When tungsten molybdenum oxide (WMo$_7$O$_{24}$) in R3, no. 146 is calculated with a switching path (energies and Berry phases in r2SCAN+U), the intrinsic coercive field is 15.9 MV/cm.